Computed values

* tetragonal Hg1 Li1 Rb1 Se2 (I$\bar{4}$m2, No. 119): HSE06 computed band gap 1.6 eV
* Ag3TaTe4 (P-43m), electrons: HSE06 + SOC highest power factor over relaxation time (300 K) 14 ×10¹⁰ W/(m K² s), highest power factor over relaxation time (600 K) 24 ×10¹⁰ W/(m K² s), highest power factor over relaxation time (900 K) 28 ×10¹⁰ W/(m K² s)
* tetragonal Mo1 Ni5 Zn4 (P4/mmm, No. 123): r2SCAN width of hyperbolic range 0.00 eV, mean interband ε2 from 800 to 2500 nm 45
* CaSn(PO4)2 (C2/m): r²SCAN+U ΔSCF, scaled to measurement estimated energy of Ce³⁺'s lowest 4f-5d absorption 3.97 eV
* tetragonal Cu1 Ni6 Ti1 (P4/mmm, No. 123): r2SCAN electrons per atom (filled shells, Ti 3d) 3.0, band centre from the Fermi level (filled shells, Ti 3d) -2.77 eV, electrons per atom (filled shells, Ni 3d) 8.8, band centre from the Fermi level (filled shells, Ni 3d) -2.09 eV, electrons per atom (filled shells, Cu 3d) 9.7, band centre from the Fermi level (filled shells, Cu 3d) -2.88 eV
* triclinic ordered Cd$_{0.5}$Zn$_{1.5}$AuGaS$_4$ (P1, No. 1): HSE06 lattice thermal conductivity along a at 300 K by the Boltzmann equation in HSE06 0.41 W/(m K), lattice thermal conductivity along b at 300 K by the Boltzmann equation in HSE06 0.35 W/(m K), lattice thermal conductivity along c at 300 K by the Boltzmann equation in HSE06 0.41 W/(m K), free path beyond which half of the heat is carried at 300 K by the Boltzmann equation in HSE06 2.0 nm, mean lattice thermal conductivity with one isotope of each element at 300 K by the Boltzmann equation in HSE06 0.39 W/(m K), share of the heat-carrying phonons' scattering that is by four-phonon collisions at 300 K by the Boltzmann equation in HSE06 24.7 %
* Tl2YGaBr6 (R3): r²SCAN+rVV10 field gradient Vzz (Y) 0.92 ×10²¹ V/m², field gradient's asymmetry (Y) 0.00, field gradient Vzz (Ga) 1.21 ×10²¹ V/m², field gradient's asymmetry (Ga) 0.00, quadrupole coupling size (Ga) 4.99 MHz, highest NQR line (Ga) 2.50 MHz
* LiCuNp2O2Se2 (P-4m2): r2SCAN hole mass (in the ab plane) 8.7 m_e
* rhombohedral Cs1 F6 Ga1 Na2 (R3, No. 146): r2SCAN field gradient Vzz (Cs) 12.7 ×10²¹ V/m², field gradient's asymmetry (Cs) 0.00, quadrupole coupling size (Cs) 1.05 MHz, highest NQR line (Cs) 0.225 MHz, field gradient Vzz (Ga) -0.177 ×10²¹ V/m², field gradient's asymmetry (Ga) 0.00
* tetragonal Be2 Cu1 Ga1 Te4 (100) (I$\bar{4}$, No. 82): r2SCAN surface energy 0.7 J/m²
* orthorhombic Au1 La1 Pd1 Y1 (Amm2, No. 38): r2SCAN states at the Fermi level per eV per atom of its element (La 5d) 0.90, states at the Fermi level per eV per atom of its element (La 4f) 0.10, states at the Fermi level per eV per atom of its element (Y 4d) 0.76, states at the Fermi level per eV per atom of its element (Pd 4d) 0.095, states at the Fermi level per eV per atom of its element (Au 5d) 0.054
* YScSi2 (Amm2): r2SCAN mean interband ε2 from 800 to 2500 nm 18
* orthorhombic Cr1 O8 Sc2 Te1 (Cmmm, No. 65), T = 300 K: r2SCAN lattice thermal conductivity within one 100 nm grain (a) 11 W/(m K), lattice thermal conductivity within one 100 nm grain (b) 8.4 W/(m K), lattice thermal conductivity within one 100 nm grain (c) 14 W/(m K)